{"compound": "TiZrB", "space_group": "Cm", "method": "mBEEF", "E_form [eV/atom]": -0.43}
{"compound": "ZnSr₂P₂", "space_group": "Cmc2₁", "system": "electron transport", "method": "r2SCAN+SOC", "absolute Seebeck coefficient S(T = 900 K) at doping level N = 1e+18 cm⁻³ [μV/K]": -595, "absolute Seebeck coefficient S(T = 900 K) at doping level N = 1e+19 cm⁻³ [μV/K]": -400, "absolute Seebeck coefficient S(T = 900 K) at doping level N = 1e+20 cm⁻³ [μV/K]": -215, "absolute Seebeck coefficient S(T = 900 K) at doping level N = 1e+21 cm⁻³ [μV/K]": -89}
{"compound": "ordered Ga₀.₇₅Al₀.₂₅P₀.₂₅As₀.₇₅", "space_group": "R3m", "system": "(112̄0) in-plane biaxial strain of +2.4%", "method": "PET-OMAD-S (machine-learned potential)", "min. optical phonon freq. at Γ (imag. as negative) [cm-1]": 48.99}
{"compound": "Ir₂LaSi", "space_group": "I4₁/amd", "method": "r2SCAN", "DOS(E_F) (with SOC) [per eV per atom]": 0.36, "cohesive energy with SOC [eV/atom]": 6.37}
{"compound": "Zn₅Cu₄Zr", "space_group": "P4/mmm", "method": "r2SCAN", "(ρλ)_max (worst transport axis) [×10⁻¹⁶ Ω m²]": 12.1}
{"compound": "V3PtBe8", "space_group": "P3m1", "method": "r2SCAN", "V 3d contribution to N(E_F) in states per eV per V atom": 0.89, "Pt 5d contribution to N(E_F) in states per eV per Pt atom": 0.27}
{"compound": "PbO-TeO₂ glass (molar ratio 10:90)", "method": "r2SCAN+rVV10", "remark": "a learned potential made the glass; this method failed its lab check; its conductivities tend to be low", "Allen-Feldman thermal conductivity at 300 K [W/mK]": 0.485, "heat diffusivity at 300 K [mm²/s]": 0.240}
{"compound": "cubic Na₂S", "system": "Cuᵢ", "method": "r2SCAN with HSE06 band edges", "no-phonon line energy for electron trapping by the defect in charge state +2 [eV]": 2.99, "relaxation energy for electron capture in charge state +2 [eV]": 0.47, "vertical emission energy for radiative electron capture by the +2 state [eV]": 2.51, "PL FWHM (300 K, electron capture, initial charge +2) [eV]": 0.39}
{"compound": "CrSrS₂", "space_group": "P4/nmm", "method": "r2SCAN", "E_form [eV/atom]": -1.57}
{"compound": "AlAgP₂S₆", "space_group": "C2", "system": "hole-type charge carriers", "method": "r2SCAN+SOC", "absolute Seebeck coefficient S(T = 600 K) at doping level N = 1e+18 cm⁻³ [μV/K]": 682, "absolute Seebeck coefficient S(T = 600 K) at doping level N = 1e+19 cm⁻³ [μV/K]": 484, "absolute Seebeck coefficient S(T = 600 K) at doping level N = 1e+20 cm⁻³ [μV/K]": 295, "absolute Seebeck coefficient S(T = 600 K) at doping level N = 1e+21 cm⁻³ [μV/K]": 131}
{"compound": "Mg3HgS4", "space_group": "P-43m", "method": "r2SCAN", "avg. Bader charge (Mg) [e]": 1.68, "avg. Bader charge (Hg) [e]": 0.58, "avg. Bader charge (S) [e]": -1.40}
{"compound": "C₃H₇NS", "space_group": "P2₁2₁2₁", "method": "r2SCAN+rVV10", "E_form [eV/atom]": -0.12}
{"compound": "ReSrH₉", "space_group": "P6₃/mmc", "method": "r2SCAN", "m_h (∥ ab) [m0]": 1.2, "m_h* along c [m0]": 0.76}
{"compound": "LiGe", "space_group": "I41/a", "method": "r2SCAN", "CIELAB lightness": 77, "CIELAB a* (+ red, − green)": -1, "CIE 1976 b* coordinate": 2, "C*_ab": 2}
{"compound": "Pb₂CaAs₂O₆", "space_group": "C2/m", "method": "r2SCAN", "energy above the ground-state hull [meV/atom]": 30, "cohesion energy [eV/atom]": 4.47, "density [g/cm³]": 6.50, "spin-orbit-corrected formation energy per atom [eV/atom]": -1.646}
{"compound": "Zn4InAs3", "space_group": "R-3m", "method": "r2SCAN+SOC", "remark": "The undoped crystal's own electrons and holes change the coefficient by 10 μV/K or more up to 10²¹ per cm³ at 300 K, up to 10²¹ at 600 K and up to 10²¹ at 900 K, and the second set's often at heavier doping and lower temperature too. Those values, of which some even have their sign reversed, hang on the overlap, and on giving electrons and holes the same relaxation time. r2SCAN can close a real gap. HSE06 gives these bands no gap", "S_undoped(300 K) [μV/K]": -6, "S_undoped(600 K) [μV/K]": -12, "S_undoped(900 K) [μV/K]": -17}
{"compound": "K2HgSnSSe3", "space_group": "Cm", "method": "PBEsol", "remark": "doubtful", "⟨ε_∞⟩": 6.034, "directionally averaged long-wavelength refractive index": 2.456}
{"compound": "Al₂ZnPt₃Zr₃", "space_group": "Amm2", "method": "r2SCAN", "modulus of elasticity in shear [GPa]": 54.3, "Young modulus [GPa]": 147, "Poisson's ratio σ": 0.35, "density [g/cm³]": 10.2, "bulk modulus −V(∂P/∂V) [GPa]": 164, "Ranganathan–Ostoja-Starzewski anisotropy index": 2.8}
{"compound": "Zn₂CdBe₂S₅", "space_group": "R3m", "method": "SevenNet-l3i5 (machine-learned potential)", "min. optical phonon freq. at Γ (imag. as negative) [cm-1]": 42.79}
{"compound": "FeCs₂Te₂", "space_group": "Ibam", "method": "r2SCAN+rVV10", "Fe–Te nearest-neighbor distance [angstrom]": 2.67, "Cs–Te nearest-neighbor distance [angstrom]": 3.73}
{"compound": "Ag4TeS7", "space_group": "P1", "system": "+3.6% biaxial strain in the (001) plane, other dimensions held", "method": "PET-OMat-S (machine-learned potential)", "total energy per atom referenced to zero strain [meV/atom]": 11.70, "average in-plane normal stress (+ tensile, − compressive) [GPa]": 2.054}
{"compound": "GaLa₈Ge₅", "space_group": "I4̄", "method": "r2SCAN", "electric field gradient V_zz at Ga [×10²¹ V/m²]": -0.86, "Ga quadrupolar asymmetry parameter η_Q": 0.00, "Ga NQCC (absolute value) [MHz]": 3.55, "position of the highest-frequency peak in the gallium NQR spectrum [MHz]": 1.77}
{"compound": "VEuKSe₄", "space_group": "P2₁/m", "method": "r2SCAN+rVV10", "V–Se nearest-neighbor distance [angstrom]": 2.27, "Eu–Se nearest-neighbor distance [angstrom]": 3.03, "K–Se nearest-neighbor distance [angstrom]": 3.31}
{"compound": "NdCsP₄O₁₂", "space_group": "P2₁/c", "method": "r2SCAN", "number of 5p electrons per cesium atom in filled states": 6.0, "mean energy of the filled cesium 5p states measured from the valence band edge [eV]": -5.43, "number of 5d electrons per neodymium atom in filled states": 1.1, "mean energy of the filled neodymium 5d states measured from the valence band edge [eV]": -3.36, "number of 3p electrons per phosphorus atom in filled states": 1.1, "mean energy of the filled phosphorus 3p states measured from the valence band edge [eV]": -5.36}
{"compound": "Ni2CuSb", "space_group": "Fm-3m", "method": "r2SCAN", "average Bader volume per Ni atom [Å^3]": 11.6, "average Bader volume per Cu atom [Å^3]": 11.3, "average Bader volume per Sb atom [Å^3]": 17.4}
{"compound": "Sc₂Ba₃S₆", "space_group": "I4/mmm", "system": "at T = 300 K", "method": "r2SCAN+rVV10", "κ_lat [W/mK]": 2.1, "isotopically pure lattice thermal conductivity [W/mK]": 2.1, "phonon thermal conductivity for a grain size of 100 nm [W/mK]": 1.7, "lattice heat diffusivity [mm²/s]": 1.5, "volumetric specific heat at constant volume [MJ/(m³ K)]": 1.40, "mode-heat-capacity-weighted average anharmonic linewidth as a percentage of frequency": 4.2}
{"compound": "amorphous Si0.6La0.4O1.8 on GaN", "method": "r2SCAN with hybrid band edges", "remark": "a learned potential made the glass", "hole tunneling barrier [eV]": 1.071}
{"compound": "AgAcRaTe₃", "space_group": "Cmcm", "method": "r2SCAN+rVV10", "electric field gradient V_zz at Ag [×10²¹ V/m²]": -2.25, "Ag quadrupolar asymmetry parameter η_Q": 0.67, "electric field gradient V_zz at Ra [×10²¹ V/m²]": -7.30, "Ra quadrupolar asymmetry parameter η_Q": 0.06, "electric field gradient V_zz at Ac [×10²¹ V/m²]": 2.58, "Ac quadrupolar asymmetry parameter η_Q": 0.14}
{"compound": "ordered Ta₀.₅Nb₁.₅Mn", "space_group": "Fmm2", "method": "PBEsol", "N(E) within ~0.4 eV of E_F [states/eV per atom]": 1.271, "spin polarisation of the electronic states near the Fermi level [%]": 0.75, "Voigt–Reuss–Hill shear modulus [GPa]": 35.15, "VRH-averaged elastic modulus E [GPa]": 99.57, "max. Γ phonon freq. (computed cell) [cm-1]": 280.8, "highest spin moment of any atom [μ_B]": 0.498}
{"compound": "SrCu2GeSe4", "space_group": "I222", "measured": "SrCu2GeSe4 (orthorhombic, Ama2): density = 5.279 g/cm³ (single crystal, from X-ray cell)", "method": "r2SCAN", "energy above the ground-state hull [meV/atom]": 58, "cohesion energy [eV/atom]": 3.71, "density [g/cm³]": 5.18}
{"compound": "Bi₂Pd₄Zr₃Sb₂", "space_group": "I4̄2m", "system": "at T = 600 K", "method": "r2SCAN", "wavenumber below which vibrational modes carry 50% of the heat current [cm-1]": 36, "wavenumber below which vibrational modes carry 90% of the heat current [cm-1]": 80}
{"compound": "BaTl₄Te₇", "space_group": "C2", "method": "HSE06", "calculated electronic band gap [eV]": 0.44}